First-principles data

r²SCAN+U gives Cs2F6LiMo (space group #225) an antiferromagnetic-to-paramagnetic transition temperature of 0.18 K, a magnetic transition temperature (MFA) of 0.57 K and an asymptotic Curie temperature of -1.7 K.